According to r2SCAN, HfTaB4 in P6/mmm has a magnetic moment per formula unit of 0.00 μB.